crystal & symmetry & method & EPC constant λ calculated with r2SCAN \\
\hline
K2Na2Ta3WO12 & R3m & linear response in r2SCAN & 0.29 \\